When triclinic Cd<sub>7</sub>TlP<sub>16</sub> [P1] is calculated with r2SCANh, the magnetic moment per formula unit is 0.00 μB.
When monoclinic CoC<sub>2</sub>N<sub>2</sub>S<sub>2</sub> [C2/m] is calculated with rev-vdW-DF2 (remark: other calculations of this phase find no net moment), the magnetic moment per formula unit is 1.00 μB.